Co7AuIn4 (P-6m2)
functional: r²SCAN
remark: another spin order may be lower
magnetic moment: 11.63 μB/formula unit

NaSrZrSbO6 (F-43m)
functional: r²SCAN
magnetic moment: 0.00 μB/formula unit

SrMg₂Zn₃ (Cmmm)
functional: r²SCAN
magnetic moment: 0.00 μB/formula unit

CdIn₂SiN₄ (Pmn2₁)
functional: r²SCAN
magnetic moment: 0.00 μB/formula unit